Computed values

1. ErMn9Cd2 (P4/mbm): DFT-PBE volume of the conventional unit cell 356.6 Å³, number of atoms in the cell 24
2. Lu4TeS5 (Pm): DFT-PBEsol unit-cell volume 244.7 Å³, number of atoms in the cell 10, volume per atom 24.47 Å³